When ZrRhAs in P-62m is calculated with PET-OMat-S (machine-learned potential), the conventional cell volume is 151.2 Å³, the number of atoms in the cell is 9 and the volume per atom is 16.80 Å³. When TaMoCuAl5 in P4/mmm is calculated with EAM (force field), the conventional cell volume is 128.7 Å³ and the number of atoms in the cell is 8. We ran r2SCAN meta-GGA on Ca2Pd2Pt2P3 in I-4m2 and found that its conventional cell volume is 321.5 Å³ and its number of atoms in the cell is 18. When indium monotelluride in R-3m is calculated with HSE06 hybrid DFT, the conventional cell volume (hexagonal axes, Z = 6) is 468.6 Å³. We ran DFT (PBEsol) on TaPd5 in P2/m and found that its conventional cell volume is 89.11 Å³ and its number of atoms in the cell is 6. When HfMoN2 in P-6m2 is calculated with DFT (PBE), the conventional cell volume (4 atoms) is 44.04 Å³. When Ni2Al2Si in P3m1 is calculated with r2SCAN meta-GGA, the conventional cell volume is 64.50 Å³ and the number of formula units Z is 1. We ran DFT (PBE) on WAs in P4/nmm and found that its conventional cell volume is 63.88 Å³ and its number of formula units Z is 2. We ran r2SCAN meta-GGA on V2O5 in C2 and found that its conventional cell volume (Z = 4) is 288.7 Å³ and its volume per atom is 10.31 Å³. We ran DFT (PBEsol) on CaCo2S4 in Fd-3m and found that its conventional cell volume is 992.4 Å³, its number of atoms in the cell is 56 and its volume per atom is 17.72 Å³. When TiNi2Al in P4/mmm is calculated with PET-OMat-S (machine-learned potential), the conventional cell volume is 51.68 Å³ and the number of atoms in the cell is 4. We ran rSCAN on MgSnTe2 in R-3m and found that its conventional cell volume (hexagonal axes, 12 atoms) is 355.9 Å³ and its volume per atom is 29.66 Å³. We ran r2SCAN+rVV10 on VCo2Al in Fm-3m and found that its conventional cell volume is 185.8 Å³ and its number of atoms in the cell is 16. When WTiGe2Si2 in P4mm is calculated with DFT-LDA, the conventional cell volume (6 atoms) is 85.13 Å³ and the volume per atom is 14.19 Å³. We ran r2SCAN+U on barium monoferrite in Cmc21 and found that its conventional cell volume (56 atoms) is 872.5 Å³ and its volume per atom is 15.58 Å³. We ran BEEF-vdW on RbCdIrBr4Cl2 in C2 and found that its conventional cell volume (18 atoms) is 617.9 Å³ and its volume per atom is 34.33 Å³. When WMo2N3 in P-6m2 is calculated with DFT (PBEsol), the conventional cell volume is 59.77 Å³ and the number of atoms in the cell is 6. We ran r2SCANh on monoclinic BaBiO3 in C2/m and found that its conventional cell volume is 328.4 Å³, its number of atoms in the cell is 20 and its volume per atom is 16.42 Å³. We ran DFT (PBEsol) on BeHg3S4 in P-43m and found that its conventional cell volume is 176.5 Å³, its number of atoms in the cell is 8 and its volume per atom is 22.06 Å³. We ran HSE06 hybrid DFT on CaHfO3 in R3c and found that its conventional cell volume (hexagonal axes) is 391.2 Å³ and its number of atoms in the cell is 30. When SrCaI4 in Cmmm is calculated with r2SCAN meta-GGA, the conventional cell volume is 551.2 Å³ and the number of atoms in the cell is 12. When RhNi3Se8 in P-3m1 is calculated with r2SCAN+rVV10, the conventional cell volume is 221.5 Å³ and the number of atoms in the cell is 12. When Sr3FeMoO7 in I4mm is calculated with r2SCAN+U, the conventional cell volume (24 atoms) is 323.8 Å³. We ran DFT (PBEsol) on Ti4SnC2P in P-6m2 and found that its conventional cell volume (Z = 1) is 107.2 Å³.